Calculated properties

Compound; Space group; Theory; Remark; Result
Li₂Rh; P6/mmm, No. 191; GGA-PBEsol; -; total spin moment 0.00 μB per formula unit
Cu₂SnSiS₄; P3₁, No. 144; HSE; -; total magnetic moment 0.00 μB per formula unit
BaNi₂In₉; P6/mmm, No. 191; r2SCAN+rVV10; -; magnetic moment 0.00 μB/formula unit
NaLi₃NiTeO₆; C2, No. 5; r2SCAN+U; -; net magnetic moment 0.00 μB per formula unit
Gd2AsO2; I4/mmm; r2SCAN+SOC; another spin order may be lower; total spin moment 13.94 μB/formula unit
SrCu2Sb2; P4/nmm; GGA-PBE; -; net magnetic moment 0.00 μB per formula unit
LaMn₂P₂; I4/mmm, No. 139; r²SCAN; -; net magnetic moment 0.00 μB per formula unit
PtBTe₃; R3̄, No. 148; r2SCAN+rVV10; -; total spin moment per formula unit 0.00 μB